At the r2SCAN+rVV10 with HSE06 band edges level, a WN(10-10) contact on BaS(100) (remark: this method failed a lab check: a barrier's change between two metals on one substrate) shows an electron Schottky barrier of 1.30 eV and a hole Schottky barrier of 1.76 eV.
At the r2SCAN+rVV10 with HSE06 band edges level, a Pt2Si(100) contact on cubic CdSe(100) (remark: this method failed a lab check: a barrier's change between two metals on one substrate) shows an electron Schottky barrier of 0.391 eV and a hole Schottky barrier of 0.999 eV.